Compound  Symmetry  System  Functional  Result
ZrO2  P21/c  K migration by the interstitial mechanism, monoclinic, charge +1  r2SCAN  migration barrier (along [0 1 0]) 2.07 eV; upper bound on the migration barrier (within the (-1 0 2) plane) 2.17 eV; upper bound on the migration barrier (in all three dimensions) 2.47 eV
Ge  -  Al migration by the interstitial mechanism, diamond-cubic, charge +1  r2SCAN  migration barrier (in all three dimensions) 1.08 eV